Zr6Sn2P (P-62m) by r²SCAN -> ⟨V_Bader⟩(Zr) 18.1 Å3, ⟨V_Bader⟩(Sn) 30.7 Å3, ⟨V_Bader⟩(P) 23.0 Å3
Ir2PtZn4 (Cmmm, orthorhombic) by r²SCAN -> ⟨V_Bader⟩(Ir) 19.1 Å3, ⟨V_Bader⟩(Pt) 19.3 Å3, ⟨V_Bader⟩(Zn) 11.9 Å3